When SrTl₂O₂F₄ [Ccce, orthorhombic] is calculated with r2SCAN, the cell volume is 532.4 Å³ and the number of atoms in the cell is 36. When MoWTe₄ [Pmn2₁, orthorhombic] is calculated with PBE+D3(BJ), the cell volume is 291.2 Å³ and the number of formula units Z is 2. We ran PET-OMAD-S (machine-learned potential) on Sc₂Ti₆N [P3̄m1, trigonal] and found that its cell volume (Z = 1) is 148.6 Å³. When Cu₃CdRh₂ [Cmmm, orthorhombic] is calculated with r2SCAN+D3(BJ), the cell volume (Z = 2) is 159.4 Å³. We ran MACE-MPA-0 (machine-learned potential) on MnFe [Pmma, orthorhombic] and found that its cell volume (Z = 2) is 41.50 Å³ and its volume per atom is 10.37 Å³. We ran r2SCANh on Ca2Mg5Si8O22(OH)2 [C2/m] and found that its cell volume (82 atoms) is 901.2 Å³ and its volume per atom is 10.99 Å³. We ran r2SCAN on CoO₂H₂ [Fdd2, orthorhombic] and found that its cell volume is 377.6 Å³ and its number of atoms in the cell is 40. When In₄Rh₅Mo [P4/mmm, tetragonal] is calculated with r2SCAN, the cell volume (10 atoms) is 160.5 Å³. We ran r2SCAN on MgTeO4 [P21/c] and found that its cell volume is 133.8 Å³ and its number of atoms in the cell is 12. We ran rev-vdW-DF2 on SnGeO2 [P21/m] and found that its cell volume (8 atoms) is 146.7 Å³. We ran PBEsol on AlFe₂B₂ [Cmmm, orthorhombic] and found that its cell volume (Z = 2) is 88.97 Å³. When Sn₅Pd₅Nd₂Eu [C2/m, monoclinic] is calculated with PBE+U, the cell volume is 1168 Å³ and the number of formula units Z is 4. We ran r2SCAN on Sn₂IrMg [Cmcm, orthorhombic] and found that its cell volume is 326.5 Å³ and its number of atoms in the cell is 16. When Nb4S3Se5 [P3m1] is calculated with r2SCAN+D3(BJ), the cell volume is 255.4 Å³ and the number of formula units Z is 1. We ran MACE-MPA-0 (machine-learned potential) on GeO₂ [I4̄m2, tetragonal] and found that its cell volume (24 atoms) is 429.8 Å³. We ran r2SCAN+U+rVV10 on V₂O₅ [Pnma, orthorhombic] and found that its cell volume is 403.2 Å³, its number of atoms in the cell is 28 and its volume per atom is 14.40 Å³. When Pt3CuAl4 [Pmmm] is calculated with PET-OMat-S (machine-learned potential), the cell volume is 115.2 Å³ and the number of atoms in the cell is 8. When ZrNiGe2 [Immm] is calculated with PBE, the cell volume is 137.3 Å³ and the number of formula units Z is 2. When TiNbCN [P3m1, trigonal] is calculated with MACE-MPA-0 (machine-learned potential), the cell volume (Z = 1) is 43.22 Å³. When NaGe₃P₃ [Pmc2₁, orthorhombic] is calculated with PBEsol, the cell volume is 311.6 Å³ and the number of atoms in the cell is 14. We ran HSE06 on CoVGe₂ [P4/nmm, tetragonal] and found that its cell volume is 106.1 Å³, its number of atoms in the cell is 8 and its volume per atom is 13.26 Å³. We ran PBEsol on LiCo₅ [P4/mmm, tetragonal] and found that its cell volume (6 atoms) is 65.07 Å³ and its volume per atom is 10.85 Å³. We ran HSE06 on Ag2Te [Pbcm] and found that its cell volume is 345.1 Å³ and its number of formula units Z is 4. When beta-AlK₃F₆ [I4/m, tetragonal] is calculated with PET-OMATPES (a learned potential that was trained on r2SCAN), at its own relaxed structure and not DFT's, the cell volume (Z = 10) is 1500 Å³.